Simulation summary

r2SCAN gives CaGeS2 (Pmc21) (remark: signs depend on the cell's orientation) a clamped-ion electro-optic coefficient r$_{33}$ of 1.03 pm/V, a clamped-ion electro-optic coefficient r$_{51}$ of 2.59 pm/V, a clamped-ion electro-optic coefficient r$_{23}$ of 0.67 pm/V, a clamped-ion electro-optic coefficient r$_{42}$ of 0.82 pm/V and a clamped-ion electro-optic coefficient r$_{13}$ of 1.60 pm/V. r2SCAN predicts that Sr3Ta6Si4O26 (P-62m) (remark: signs depend on the cell's orientation) has a clamped-ion electro-optic coefficient r$_{11}$ of -0.19 pm/V. r2SCAN predicts that monoclinic Be$_2$Sn$_2$AsP$_3$ (C2, monoclinic) (remark: signs depend on the cell's orientation) has a clamped-ion electro-optic coefficient r$_{61}$ of 0.93 pm/V, a clamped-ion electro-optic coefficient r$_{43}$ of -1.15 pm/V, a clamped-ion electro-optic coefficient r$_{41}$ of -0.66 pm/V, a clamped-ion electro-optic coefficient r$_{32}$ of -1.15 pm/V, a clamped-ion electro-optic coefficient r$_{12}$ of 0.98 pm/V and a clamped-ion electro-optic coefficient r$_{52}$ of -0.72 pm/V. r2SCAN gives monoclinic InNb$_3$O$_9$ (P2$_1$, monoclinic) (remark: signs depend on the cell's orientation) a clamped-ion electro-optic coefficient r$_{22}$ of -0.74 pm/V, a clamped-ion electro-optic coefficient r$_{43}$ of -0.26 pm/V, a clamped-ion electro-optic coefficient r$_{12}$ of -0.06 pm/V, a clamped-ion electro-optic coefficient r$_{32}$ of -0.25 pm/V, a clamped-ion electro-optic coefficient r$_{61}$ of -0.06 pm/V and a clamped-ion electro-optic coefficient r$_{63}$ of -0.18 pm/V. r²SCAN and r²SCAN+rVV10 predicts that tetragonal Cu$_2$MoSe$_4$ (I$\bar{4}$2m, tetragonal) (remark: signs depend on the cell's orientation) has a clamped-ion electro-optic coefficient r$_{41}$ of -4.79 pm/V and a clamped-ion electro-optic coefficient r$_{63}$ of -3.60 pm/V.